Computed values

Li2WO4 [R-3] by r²SCAN => cohesive energy with spin-orbit coupling 5.57 eV/atom
IrO4Pt [Cmmm, #65] by r²SCAN => cohesive energy with spin-orbit coupling 4.61 eV/atom
K2O6Pt2Zn [C2/m, #12] by r²SCAN => cohesive energy with spin-orbit coupling 4.02 eV/atom
Hf3Mn2Ni [P4/mmm, #123] by r²SCAN => cohesive energy with spin-orbit coupling 5.01 eV/atom